CuGaOS (space group P2₁/c), missing sulfur atom, in the growth that favours it most | r2SCAN with HSE06 band edges (remark: further charges may be stable) | defect formation energy at the valence band maximum (q = 0) 1.53 eV
C₇H₆Cl₂N₄ (space group P2₁/c), missing hydrogen atom, site 4e at 0.23 0.15 0.2, in equilibrium with the phases into which the crystal would decompose | r2SCAN+rVV10 with HSE06 band edges (remark: further charges may be stable) | defect formation energy at the valence band maximum (q = 0) 0.65 eV
Ba₄Bi₂O (space group I4mm), oxygen-on-bismuth antisite, site 2a at 0 0 0.53, in the growth that favours it most | r2SCAN+rVV10 with HSE06 band edges | defect formation energy at the valence band maximum (q = 0) 1.67 eV | defect formation energy at the valence band maximum (q = -1) 3.04 eV
chalcopyrite AgGaS2 (space group I-42d), Ga on S's site, in the growth that favours it most | r2SCAN with HSE06 band edges (remark: further charges may be stable) | defect formation energy at the valence band maximum (q = +3) 1.11 eV | defect formation energy at the valence band maximum (q = +1) 1.45 eV | defect formation energy at the valence band maximum (q = 0) 2.67 eV | defect formation energy at the valence band maximum (q = -1) 4.37 eV | defect formation energy at the valence band maximum (q = -2) 7.24 eV
MgSeO₄ (space group Pnma), sulfur on the oxygen site, site 4c at 0.12 0.25 0.79, in equilibrium with the phases into which the crystal would decompose | r2SCAN with HSE06 band edges (remark: further charges may be stable) | defect formation energy at the valence band maximum (q = +2) 3.61 eV | defect formation energy at the valence band maximum (q = +1) 5.21 eV | defect formation energy at the valence band maximum (q = 0) 7.25 eV
CaLaAgTe₃ (space group P2₁/m), fluorine on the tellurium site, site 2e at 0.58 0.25 0.34, in the growth that favours it most | r2SCAN+rVV10 with HSE06 band edges | defect formation energy at the valence band maximum (q = +1) 1.18 eV | defect formation energy at the valence band maximum (q = 0) 2.41 eV
BeZnSn₂As₄ (space group I4̄), aluminum on the zinc site, in the growth that favours it most | r2SCAN with HSE06 band edges | defect formation energy at the valence band maximum (q = +1) -0.37 eV | defect formation energy at the valence band maximum (q = 0) 0.78 eV
AgCuCdGeSe₄ (space group I4̄), lithium on the cadmium site, in the growth that favours it most | r2SCAN+rVV10 with HSE06 band edges | defect formation energy at the valence band maximum (q = 0) 0.70 eV | defect formation energy at the valence band maximum (q = -1) 0.76 eV
h-YInO₃, magnesium on the indium site, in the growth that favours it most | r2SCAN with HSE06 band edges | defect formation energy at the valence band maximum (q = -1) 2.44 eV
BaAl2(P2O7)2 (space group P-1), Si on Al's site, in the growth that favours it most | r2SCAN with HSE06 band edges | defect formation energy at the valence band maximum (q = +1) -2.85 eV | defect formation energy at the valence band maximum (q = -1) 9.74 eV
MgBeS₂ (space group I4̄2d), chlorine on the sulfur site, in the growth that favours it most | r2SCAN with HSE06 band edges (remark: further charges may be stable) | defect formation energy at the valence band maximum (q = +1) -1.79 eV | defect formation energy at the valence band maximum (q = -1) 6.47 eV
ordered In₀.₂₅Ga₁.₇₅O₃ (space group P1̄), tin on the indium site, in the growth that favours it most | r2SCAN with HSE06 band edges | defect formation energy at the valence band maximum (q = +1) -3.12 eV | defect formation energy at the valence band maximum (q = 0) 0.79 eV
alpha-Zn₂V₂O₇ (space group C2/c), manganese on the zinc site, in the growth that favours it most | r2SCAN with HSE06 band edges | defect formation energy at the valence band maximum (q = +3) -3.44 eV | defect formation energy at the valence band maximum (q = +2) -3.46 eV | defect formation energy at the valence band maximum (q = +1) -2.47 eV
LuBiO₃ (space group Pnma), nickel on the lutetium site, in the growth that favours it most | r2SCAN with HSE06 band edges | defect formation energy at the valence band maximum (q = -3) 7.88 eV
ordered In₀.₅Ga₀.₅As (space group I4̄2d), carbon on the arsenic site, in the growth that favours it most | r2SCAN+rVV10 with HSE06 band edges | defect formation energy at the valence band maximum (q = 0) 2.55 eV | defect formation energy at the valence band maximum (q = -1) 2.57 eV
CaHfTi₂O₇ (space group P1̄), nitrogen on the oxygen site, site 2i at 0.07 0.22 0.79, in the growth that favours it most | r2SCAN with HSE06 band edges (remark: further charges may be stable) | defect formation energy at the valence band maximum (q = +3) -3.45 eV | defect formation energy at the valence band maximum (q = +2) -1.35 eV | defect formation energy at the valence band maximum (q = 0) 2.78 eV | defect formation energy at the valence band maximum (q = -1) 4.15 eV